Simulation summary

Compound	Space group	Theory	Result
Cs2TlSrBr5	Cmc21	r²SCAN+rVV10	unit cell volume (36 atoms) 1452 Å³
ZrTiSi2	Pmn21	PBEsol	unit cell volume 127.4 Å³; number of atoms in the cell 8
CuSe2Cl	P2_1/c	r²SCAN+D3(BJ)	unit cell volume (Z = 4) 372.8 Å³
SnPbS2	Pmmm	PET-OMat-S (machine-learned potential)	unit-cell volume 312.3 Å³; number of atoms in the cell 12
Cu2RhTiO6	P2_1	r2SCAN	conventional cell volume (Z = 8) 817.6 Å³
Ge2BiSb3Te8	Pm	MACE-MPA-0 (machine-learned potential)	unit cell volume 432.3 Å³; number of formula units Z 1
Ba5Se2S2Te	Cm	PBEsol	conventional cell volume 702.0 Å³; number of formula units Z 2
Mg3Zr2TiN6	C2/m	r²SCAN-L	unit cell volume (Z = 2) 260.8 Å³
Co9Ni7H4	R3m	r2SCAN	volume of the unit cell (hexagonal axes, 60 atoms) 535.2 Å³
V4MoSi3C8	P3m1	PET-OMat-S (machine-learned potential)	volume of the conventional unit cell 181.3 Å³; number of formula units Z 1; volume per atom 11.33 Å³
HfSi4C5	P3m1	GFN1-xTB (tight binding)	conventional cell volume (Z = 1) 122.7 Å³
Cd3Se2Te	P31m	N12	volume of the unit cell 365.6 Å³; number of formula units Z 2